Calculated properties

Formula & Symmetry & Functional & Result \\
\hline
SrZnIn & C2/m, No. 12 & r2SCAN & width of the hyperbolic frequency range 0.00 eV; average interband contribution to Im(ε) in the 800–2500 nm range 27 \\
Sr$_{2}$LaZn & P4mm, No. 99 & r2SCAN & L* value 81; a* 0.00; CIELAB b* 5; chroma (C*$_{ab}$) 5 \\